Simulation summary

formula & symmetry & theory & remark & formation energy from the elements [eV/atom] \\
\hline
SrEuAg2As2 & P-3m1 & r2SCAN meta-GGA & - & -0.92 \\
BaZnSbH & P3m1 & r2SCAN meta-GGA & - & -0.82 \\
Ni₂Mn₃Y & No. 191 & PET-OMat-S (machine-learned potential) & not the ground state & -0.11 \\
Y4BiTe3 & I4/mmm & r2SCAN+rVV10 & - & -1.46 \\
Ba$_{2}$GaSnS$_{5}$ & Cmc2$_{1}$ & r2SCAN+rVV10 & - & -1.49 \\
Mg2CdZn4O7 & R3m & MACE-MPA-0 (machine-learned potential) & - & -1.82 \\
Nb$_{2}$As$_{2}$P & Cm & HSE06 hybrid DFT & doubtful: it includes the strain energy of another functional's geometry & -0.65 \\
HoAlO$_{3}$ & Pnma & r2SCAN+U & - & -3.77 \\
Hf4Zr3N & C2 & r2SCAN meta-GGA & - & -0.51 \\
Al$_{3}$O$_{5}$ & C2/m & r2SCAN meta-GGA & - & -3.00 \\
YZrZnCd & I4/mmm & r2SCAN+SOC & - & -0.25 \\
PtCu$_{4}$Au$_{5}$ & P4/mmm & r2SCAN meta-GGA & - & -0.04 \\
6H-CaAlSi & P63/mmc & r2SCAN meta-GGA & - & -0.44 \\
TiMoAl6 & P4/mmm & r2SCAN meta-GGA & - & -0.40 \\
Cu$_{2}$SiSe$_{3}$ & Imm2 & r2SCAN+rVV10 & - & -0.34 \\
Zr2Co2Ga & Immm & r2SCAN meta-GGA & - & -0.39 \\
FrInS$_{2}$ & C2/c & r2SCAN+D3(BJ) & - & -1.17 \\
Rb$_{24}$PbCd$_{7}$I$_{40}$ & I$\bar{4}$m2 & HSEsol & - & -1.31 \\
Ta3Al2C & P4132 & AM05 & - & -0.48 \\
CdPd$_{5}$Zn$_{2}$ & P4$_{2}$/mmc & MACE-MPA-0 (machine-learned potential) & - & -0.41 \\
Sc$_{6}$ZnSe$_{2}$ & P$\bar{6}$2m & PET-OMat-S (machine-learned potential) & - & -0.73 \\
ErInSnCl$_{6}$ & P312 & r2SCAN+rVV10 & - & -1.79 \\
ordered Mg$_{0.5}$Cd$_{0.5}$S$_{0.875}$Se$_{0.125}$ & P3m1 & HSE06 hybrid DFT & - & -1.12 \\
Zr2CoNi & P-1 & r2SCAN meta-GGA & - & -0.33 \\